First-principles data

With AMSET without the carriers' screening of phonons (r²SCAN's bands fitted to HSE06's, with spin-orbit coupling), we obtain for orthorhombic bismuth orthotantalate a fraction of hole scattering due to polar phonons in the pure crystal at 600 K of 98 %, a thermoelectric power factor (PF) anisotropy ratio, best/worst axis, with hole doping optimized for the best axis (AMSET, T = 600 K) of 1.4, a maximum p-type power factor along the best axis at 600 K from AMSET of 4.6 μW/(cm K²), an AMSET-predicted p-type electrical conductivity at a carrier density of 10¹⁹ cm⁻³ and T = 600 K of 2 S/cm and an AMSET-calculated mobility at 600 K for a hole concentration of 10¹⁹ cm⁻³ of 1 cm²/(V s).